Calculated properties

PBEsol run on Na2LiRhH6 [Fm-3m, #225] finished: ΔEf = -0.39 eV per atom
r²SCAN run on Ba10LaBi9O30 [P-1, #2] finished: ΔEf = -2.12 eV per atom
PBEsol+D3(BJ) run on potassium dichloroargentate(I) [R-3m, #166] (remark: doubtful: it relaxed to a cell whose proportions differ from the given one's by over 8%) finished: ΔEf = -1.20 eV per atom
HSE06 run on Sc3AgAl3Ge2 [P-62m, #189] (remark: doubtful: it includes the strain energy of another functional's geometry) finished: ΔEf = -0.61 eV per atom
PET-OMAD-S (machine-learned potential) run on Mo3W5 [Pmm2, #25] finished: ΔEf = 0.10 eV per atom
RPBE run on CsErZnSe3 [Cmcm, #63] finished: ΔEf = -1.38 eV per atom
HSE06 run on Hg3ZnS3Te [Pm, #6] finished: ΔEf = -0.38 eV per atom
PBEsol run on MgSO4 [Cmcm] finished: ΔEf = -2.08 eV per atom; vs measured: formation enthalpy = -1284.9 kJ/mol (298 K)